## Cu2In2TeS3 (C2)
DFT (r2SCAN) results
elastic tensor component C44: 35.2 GPa
elastic tensor component C55: 23.0 GPa
elastic tensor component C66: 35.8 GPa
elastic tensor component C15: -9.7 GPa
elastic tensor component C25: 0.8 GPa
elastic tensor component C35: 11.4 GPa

## Pd4GaTh2O3 (I4/mmm)
Meep, on r²SCAN results
193 nm extinction ratio as a wire-grid polarizer: 31.7 dB
transmission of the wire grid at 193 nm: 29 %

## CsGdTe4 (P4/nbm)
r²SCAN+rVV10 results
Cs root mean square displacement (1D RMSD) at 0 K: 0.051 angstrom
Gd root mean square displacement (1D RMSD) at 0 K: 0.037 angstrom
Te root mean square displacement (1D RMSD) at 0 K: 0.042 angstrom

## Sc3IrZn3Ge2 (P-62m)
DFT (r2SCAN) results
g(E_F): 0.47 per eV per atom

## MgZnHg2SeTe3 (Pmm2)
hybrid DFT (HSE06) results
lattice parameter along the a axis: 4.473 angstrom
cell parameter along the b axis: 8.950 angstrom
cell parameter along the c axis: 6.305 angstrom
ρ_calc: 6.268 g/cc
average nearest-neighbour interatomic distance: 2.656 angstrom

## MgBeCd4Se2Te4 (C2), uniaxially strained by +2% along [010]
PBE0 results
computed min. direct gap: 2.321 eV

## cubic Au (111) grown on cubic LuIr2 (111), coincidence cell 2
r²SCAN+rVV10 results
work of separation W_sep: 3.44 J/m²
shortest interatomic distance across the interface: 2.70 angstrom
ΔΦ (film relative to the substrate): 1.20 eV

## K2O2 (Cmce)
DFT (r2SCAN) results
NN O–O separation: 1.51 angstrom
closest K–O contact distance: 2.67 angstrom

## NiAlCrO4 (P4_122)
r²SCAN+U results
energy above the hull (EAH): 0.0 meV/atom
ρ_calc: 4.92 g/cc

## V2MoRh (Cmcm)
DFT (r2SCAN) results
remark: metallic, and in good metals electrons carry most of the heat
B/G ratio: 2.17
speed of longitudinal sound waves: 6.40 km/s
transverse elastic wave velocity v_t: 3.42 km/s
Debye velocity: 3.82 km/s
Debye temperature T_D: 472 K
minimum phonon thermal conductivity: 1.3 W/(m K)

## delafossite LaCuO2
revPBE0 results
min. optical phonon freq. at Γ (imag. as negative): 112.5 cm-1

## MgAl2Se4 on MoSTe
HSE06 with r²SCAN's spin-orbit shift results
computed band gap of the bottom layer: 1.490 eV
computed band gap of the top layer: 2.101 eV

## LaGeS3 (P2_1/c), for T = 600 K
DFT (r2SCAN) results
lattice thermal conductivity along the a axis: 0.73 W/(m K)
b-axis lattice thermal conductivity: 0.91 W/(m K)
κ_lat (c axis): 0.75 W/(m K)

## CaZnAsN (P4/nmm)
PET-OMat-S (machine-learned potential) results
min. optical phonon freq. at Γ (imag. as negative): -89.80 cm-1

## amorphous Ge42Te29Se29 (at.%)
r²SCAN+rVV10 results
remark: a learned potential made the glass
density d: 4.99 g/cc

## Sr3Al3N5 (P-1)
DFT (r2SCAN) results
high-frequency dielectric constant ε_∞ (r2SCAN): 4.89

## BaSrLa4Ca2O10 (I422)
r²SCAN+D3(BJ)-ATM results
min. optical phonon freq. at Γ (imag. as negative): -68.03 cm-1
mean electronic dielectric constant ε_∞: 4.235
n_∞ (orientational average): 2.058
Δn (n_e − n_o): -0.025

## 3C-SiC, Hf_Si, in the growth regime where the defect forms most readily
r²SCAN with HSE06 band edges results
E_form (E_F at midgap): 3.27 eV

## AgCu (P4/mmm), uniaxially strained by -1% along [100]
hybrid DFT (HSE06) results
near-Fermi-level density of states (DOS, window half-width ≈ 0.2 eV): 0.226 states/eV per atom

## P-3m1 Co2AlSi2(01-11) on I-42m Cu2CdSiTe4(001)
r²SCAN+rVV10 results
remark: this method failed a lab check: work of separation
work of separation W_sep: 0.97 J/m²

## HfSi on CdSe(000-1)
DFT (r2SCAN) results
energy per unit interface area: 0.09 J/m²

## cubic LiF (100) grown on orthorhombic Bi2GeO5 (110)
r²SCAN+rVV10 results
work of separation W_sep: 0.473 J/m²
shortest interatomic distance across the interface: 2.02 angstrom
interface dipole (ID): 0.732 eV

## LaAlSi2 (P-3m1)
DFT (r2SCAN) results
superconducting gap Δ: 0.043 meV
superconducting London penetration depth: 61 nm
superconducting coherence length: 2300 nm
γ (with electron-phonon mass enhancement): 3.7 mJ/(K² mol of formula units)
spin-summed density of states at the Fermi energy: 0.28 per eV per atom
ħω_p: 3.8 eV

## orthorhombic Ir2Si (001) grown on trigonal CaCd2As2 (0001)
r²SCAN+rVV10 results
remark: this method failed a lab check: work of separation
work of separation W_sep: 1.92 J/m²

## cubic Xe (100)/orthorhombic RuSb2 (101) stack
r²SCAN+rVV10 with HSE06 band edges results
valence band discontinuity ΔE_v (positive if higher in the film): -3.38 eV
conduction band discontinuity ΔE_c (positive if higher in the film): 3.06 eV

## KTlO2 (R-3m)
DFT-PBEsol results
remark: doubtful
mean electronic dielectric constant ε_∞: 5.007
n_∞ (orientational average): 2.238

## Sn2SiF8 (C2/m), electrons in the conduction band
r²SCAN + SOC results
maximum power factor divided by relaxation time at room temperature: 19 ×10¹⁰ W/(m K² s)
maximum power factor divided by relaxation time at 600 K: 32 ×10¹⁰ W/(m K² s)
maximum power factor divided by relaxation time at 900 K: 40 ×10¹⁰ W/(m K² s)

## Mg2HgCd2S5 (I-4m2), at 1.5 gigapascals
hybrid DFT (HSE06) results
computed bandgap: 2.2 eV

## VZn13 (C2/m)
DFT (r2SCAN) results
mean V Bader volume: 11.0 Å³
mean Zn Bader volume: 15.0 Å³

## 9R-BaGeO3
Boltzmann equation in r²SCAN results
relative coherence contribution to the lattice thermal conductivity at room temperature (BTE, r2SCAN): 7.08 %
maximum-to-minimum directional phonon thermal conductivity ratio at room temperature from the r²SCAN functional: 1.03
minimum over directions of the r2SCAN lattice thermal conductivity (LTC) at room temperature: 5.06 W/(m K)
mean fractional phonon linewidth ⟨Γ/ω⟩ at room temperature from r²SCAN: 2.2 %
lattice thermal conductivity (κ_xx + κ_yy + κ_zz)/3 at room temperature (r2SCAN, BTE): 5.11 W/(m K)

## Co4RuAl5 (P4/mmm), 99Ru Mössbauer spectroscopy
DFT (r2SCAN) results
isomeric shift of ruthenium referred to Ru metal: -0.34 mm/s
Ru quadrupole interaction eQV_zz: 0.24 mm/s
Ru-site V_zz: 3.08 ×10²¹ V/m²
EFG asymmetry (Ru): 0.74

## CrV3Se6 (P-1), (30-2) surface, outermost layer CrV3Se6, subsurface CrV3Se6
DFT (r2SCAN) results
out-of-plane displacement of outer chromium atoms (positive away from the slab centre): -0.33 angstrom